DFT results

formula, space group, method, interband imaginary permittivity ε″ at 3 eV, interband imaginary permittivity ε″ at 5 eV
Ba1 Hg2 Na6, "P4/mmm, No. 123", DFT (r2SCAN), 0.99, 1.4